1. Cr2IrTe6 in C2/m: r2SCAN+rVV10 cell volume (18 atoms) 460.1 Å³, volume per atom 25.56 Å³
2. BCuPt<sub>2</sub> in Imma: PBEsol cell volume (16 atoms) 199.0 Å³, volume per atom 12.44 Å³
3. Ge<sub>3</sub>SbO<sub>4</sub>F<sub>3</sub> in P1, #1: PBEsol cell volume (11 atoms) 182.8 Å³
4. Bi2Ge3O9 in P63/m: vdW-DF2 cell volume (Z = 2) 459.5 Å³
5. monoclinic Cu<sub>2</sub>SiS<sub>3</sub>: PBEsol cell volume 409.2 Å³, number of atoms in the cell 24, volume per atom 17.05 Å³
6. LaLuNiCu in Amm2, #38: r2SCAN cell volume 171.6 Å³, number of formula units Z 2
7. Tl<sub>4</sub>Sr<sub>5</sub>O<sub>7</sub> in P2<sub>1</sub>/m, #11: r2SCAN cell volume 641.3 Å³, number of formula units Z 2, volume per atom 20.04 Å³
8. RbI in P63/mmc: r2SCAN cell volume 202.9 Å³, number of formula units Z 2
9. BaMg<sub>2</sub>Bi<sub>2</sub> in P-3m1, #164: r2SCANh cell volume 170.8 Å³, number of atoms in the cell 5
10. LiTl<sub>2</sub>CdBr<sub>5</sub> in Cmc2<sub>1</sub>, #36: r2SCAN+rVV10 cell volume 1063 Å³, number of atoms in the cell 36
11. Sr<sub>5</sub>Mn<sub>5</sub>O<sub>13</sub> in P4/m, #83: r2SCAN (remark: not the ground state) cell volume (23 atoms) 283.5 Å³, volume per atom 12.32 Å³
12. ordered MgSe<sub>0.5</sub>S<sub>0.5</sub> in R-3m, #166: r2SCAN+rVV10 cell volume (hexagonal axes) 454.1 Å³, number of atoms in the cell 24
13. W<sub>2</sub>OsN in P6<sub>3</sub>/mmc, #194: r2SCAN cell volume (16 atoms) 200.6 Å³
14. Bi<sub>3</sub>SbSe<sub>4</sub>Te<sub>2</sub> in Cm, #8: r2SCAN+D3(BJ) cell volume (20 atoms) 608.7 Å³, volume per atom 30.44 Å³
15. Ga<sub>2</sub>TaAsO<sub>8</sub> in Cmmm, #65: HSE06 cell volume 244.0 Å³, number of atoms in the cell 24
16. NbHf3Se2Te6 in P3m1: rev-vdW-DF2 cell volume (12 atoms) 336.5 Å³